formula  symmetry  case  method  remark  result
tetragonal SnPb2CGe2  I-4m2, no. 119  sheared by +1.8% between the [001] and [110] axes  r2SCAN meta-GGA  without LO-TO splitting  highest Γ-point phonon frequency 414 cm⁻¹
eta-Nb3Fe3N  Fd-3m, no. 227  neutral Nb monovacancy, Nb-rich  r2SCAN meta-GGA  -  formation energy E_f 3.3 eV
La2AuZn16  R3m  -  r2SCAN meta-GGA  -  g(EF) 0.28 per eV per atom
hexagonal rhodium telluride (Rh2Te)  P-62m, no. 189  -  r2SCAN meta-GGA  -  optical reflectivity R at 450 nm 54 %; optical reflectivity R at 550 nm 51 %; optical reflectivity R at 633 nm 53 %; optical reflectivity R at 650 nm 55 %
trigonal ruthenium bismuth oxide (Ru2BiO6)  P-31m, no. 162  +3% (0001) biaxial strain  LAK  doubtful: the average over energy may be far from the value at the Fermi level itself, and can even change the other way  mean density of states in a window of roughly ±0.2 eV centred on EF 0.743 states/eV per atom
Ti2Ni  I4/mcm  -  r2SCAN meta-GGA  -  average Bader volume of Ti 13.4 Å³; average Bader volume of Ni 18.1 Å³
orthorhombic MoFe6Al5 intermetallic  Cmmm, no. 65  -  r2SCAN meta-GGA  -  ρ × λ (worst axis) 41.2 ×10⁻¹⁶ Ω m²
orthorhombic BaMg4Pd intermetallic  Pmma, no. 51  -  r2SCAN meta-GGA  -  plasma frequency 4.04 eV; vF,rms 5.53 ×10⁵ m/s; ρλ 17.9 ×10⁻¹⁶ Ω m²; minimum plasma energy ħω_p 2.95 eV; maximum plasma frequency 4.49 eV; ρλ product along the best axis 15.0 ×10⁻¹⁶ Ω m²
orthorhombic BaSrBi3 intermetallic  Pnna, no. 52  (110) slab  RPBE  -  Ead of N using RPBE 1.09 eV
hexagonal molybdenum sulfide selenide  P-6m2, no. 187  temp. 600 K  r2SCAN+rVV10  -  median vg (heat carriers, highest-κ direction) 2.9 km s⁻¹; median lifetime of heat-carrying phonons along the direction of highest thermal conductivity 16 ps
Zr6IrAl2  P-62m  -  r2SCAN meta-GGA  -  ρ × λ (worst axis) 19.8 ×10⁻¹⁶ Ω m²
HfZr4C5  I4/mmm  -  HSE06 hybrid DFT  -  computed band gap Eg 0.0 eV
hexagonal gadolinium indate  -  -  r2SCAN meta-GGA  -  spontaneous polarisation 7.9 μC/cm²; upper bound on the polarization switching barrier 19.6 meV per atom; upper bound on the polar well depth 19.6 meV per atom; upper limit on the intrinsic ferroelectric switching field Esw 42.4 MV/cm; excess energy of the non-polar reference phase over the polar crystal 19.6 meV per atom
orthorhombic Mn3Ni5 intermetallic  Cmmm, no. 65  +2% uniaxial deformation along [010], cell otherwise fixed  GGA-PBEsol  -  mean density of states in a window of roughly ±0.2 eV centred on EF 0.809 states/eV per atom; spin polarization near the Fermi level 15.13 %; maximum site-projected spin moment 3.332 μB; strain energy per atom 3.206 meV per atom; uniaxial stress (tension positive) 4.826 GPa
Sr2MnFeO6  P4/mmm  -  PBEsol+DMFT  -  long-time d-shell moment in the paramagnet (maximum over sites) 3.594 μB; largest instantaneous d-electron local moment 3.777 μB
hexagonal Laves phase LaOs2  -  -  revPBE+D3  -  Os spin moment 0.00 μB
trigonal TiIrZn intermetallic  P-3m1, no. 164  -  r2SCAN meta-GGA  -  volume-normalised absorption cross-section of a small spherical particle in water over 400–700 nm 12 μm²/μm³; volume-normalised absorption cross-section of a small spherical particle in water over 700–1350 nm 3.4 μm²/μm³
monoclinic cesium thallium oxide (Cs3TlO3)  C2/m, no. 12  -  r2SCAN+rVV10  -  computed Eg^dir 2.15 eV; bandgap calculated with spin–orbit coupling (SOC) 2.09 eV
orthorhombic Y2PtAg intermetallic  Pmc21, no. 26  -  r2SCAN meta-GGA  -  single-crystal elastic constant C44 25.4 GPa; single-crystal elastic constant C55 35.8 GPa; single-crystal elastic constant C66 33.7 GPa
tetragonal rubidium beryllium chloride (Rb3BeCl5)  I4/mcm, no. 140  -  r2SCAN + spin-orbit coupling  -  SOC-induced valence-band spin splitting 0.00 meV; α (VB spin splitting) 0.00 eV Å; conduction-electron spin splitting 0.00 meV; spin-splitting coefficient α for conduction electrons 0.00 eV Å
monoclinic Ba2SiSe4  P21/m, no. 11  -  r2SCAN+rVV10  -  volume 30 Å3/atom
monoclinic bismuth manganese oxide (Bi3MnO7)  Pm, no. 6  -  r2SCAN+U  -  single-crystal elastic constant C46 -17.4 GPa
orthorhombic niobium boride (Nb3B4)  Immm, no. 71  -  r2SCAN meta-GGA  -  single-crystal elastic constant C44 238 GPa; single-crystal elastic constant C55 203 GPa; single-crystal elastic constant C66 251 GPa
amorphous Fe78Si13B9  -  -  r2SCAN meta-GGA  a learned potential made the glass  harmonic specific heat at 500 K 0.491 J/(g K); harmonic specific heat at 600 K 0.498 J/(g K)